- Ca5Ge3O11 [P-1], interstitial H: r2SCAN with HSE06 band edges (+/-) defect level above the top of the valence band 3.58 eV, (+/-) defect level below the bottom of the conduction band 1.61 eV
- α-BaZn2As2 [Pnma], Li on Zn's site, site 4c at 0.1 0.25 0.05: hybrid DFT (HSE06) (0/-) defect level above the top of the valence band 0.00 eV, (0/-) defect level below the bottom of the conduction band 0.78 eV